Calculated properties

Compound, Space group, Theory, Remark, Result
CdHgMn2S4, P3m1, PET-OMat-S (machine-learned potential), not the ground state, unit-cell volume 195.1 Å³; number of atoms in the cell 8
G-phase Ni16Si7V6, -, DFT (r2SCAN), -, cell volume (Z = 4) 1329 Å³
AlCo2GaPd2Ti2, P-4m2, hybrid DFT (HSE06), -, volume of the unit cell 112.1 Å³; number of formula units Z 1; volume per atom 14.02 Å³
GaAlGe2Te2, P21/m, DFT (r2SCAN), -, unit cell volume (12 atoms) 346.6 Å³; volume per atom 28.88 Å³
rutile germanium(IV) oxide, P4_2/mnm, DFT (PBE), -, cell volume (Z = 2) 58.52 Å³; volume per atom 9.754 Å³
LiGaSe2, Ibam, DFT (PBEsol), -, unit cell volume (16 atoms) 343.1 Å³; volume per atom 21.44 Å³
ordered InTe0.25Se0.25S0.5, Pm, DFT (PBEsol), -, cell volume (8 atoms) 207.7 Å³
TaRu3, Pmm2, MS-PBEl, -, unit-cell volume 57.94 Å³; number of atoms in the cell 4